Computed values

- Ga2NP in R3m: PET-OMAD-S (machine-learned potential) conventional cell volume (hexagonal axes) 185.8 Å³, number of formula units Z 3
- MgZn3Se4 in P-43m: r²SCAN conventional cell volume 188.9 Å³, number of formula units Z 1
- ordered Ga0.4In0.6As in R3m: optB88-vdW conventional cell volume (hexagonal axes) 831.0 Å³, number of atoms in the cell 30, volume per atom 27.70 Å³
- KAlTe2 in Immm: r²SCAN conventional cell volume (Z = 4) 637.8 Å³, volume per atom 39.86 Å³
- Nb3Cu in P4/nmm: HSE12 conventional cell volume (Z = 2) 132.2 Å³
- D022 VNi3: BLYP conventional cell volume 93.83 Å³, number of formula units Z 2, volume per atom 11.73 Å³
- LaNbN2S in P4mm: PBE conventional cell volume 90.85 Å³, number of atoms in the cell 5, volume per atom 18.17 Å³
- TaCu6Al5 in Cmmm: r2SCAN+rVV10+SOC conventional cell volume 318.2 Å³, number of atoms in the cell 24, volume per atom 13.26 Å³